Computed values

| Formula | Symmetry | Case | Method | Remark | a-axis lattice thermal conductivity of a single 100 nm grain [W/m-K] | Grain-interior phonon thermal conductivity parallel to b at 100 nm grain size [W/m-K] | c-axis lattice thermal conductivity of a single 100 nm grain [W/m-K] |
|---|---|---|---|---|---|---|---|
| glaucochroite (CaMnSiO₄) | - | at 600 K | r2SCAN+U | - | 1.7 | 2.4 | 2.6 |
| rhombohedral bismuth magnesium telluride Bi₂MgTe₄ | R3̄m | at 300 K | r2SCAN+rVV10 | - | 1.5 | 1.5 | 0.40 |
| rhombohedral yttrium platinum oxide Y₆PtO₁₂ | R3̄ | at 600 K | r²SCAN | - | 1.9 | 1.9 | 2.1 |
| tetragonal strontium calcium fluoride Sr₄CaF₁₀ | I4/m | at 600 K | r²SCAN | - | 2.2 | 2.2 | 2.3 |
| tetragonal bismuth indium telluride BiIn₂Te₄ | P4/nnc | at 300 K | r2SCAN+rVV10 | - | 0.71 | 0.71 | 1.4 |
| trigonal SrMoSbO₆ | P3̄1c | at 300 K | r2SCAN+U | - | 2.9 | 2.9 | 1.6 |
| orthorhombic Li₂ZnSiO₄ | Pmn2₁ | at 300 K | r²SCAN | - | 10 | 4.8 | 7.8 |
| orthorhombic NaYSiO₄ | Pnma | at 300 K | r²SCAN | - | 3.3 | 4.4 | 3.9 |
| MgMnO₃ ilmenite | - | at 300 K | r2SCAN+U | - | 14 | 14 | 9.6 |
| orthorhombic strontium manganese hafnium selenide Sr₂MnHfSe₅ | Cmc2₁ | at 600 K | r2SCAN+rVV10 | - | 0.89 | 0.45 | 0.39 |
| trigonal chromium selenide Cr₂Se₃ | P3̄1c | at 300 K | r²SCAN | metallic, and in good metals electrons carry most of the heat; the lattice part leaves out scattering by electrons, so may be too high | 4.9 | 4.9 | 2.6 |
| monoclinic FeSbO₂F₂ | C2/c | at 300 K | r2SCAN+U | - | 5.5 | 3.0 | 4.7 |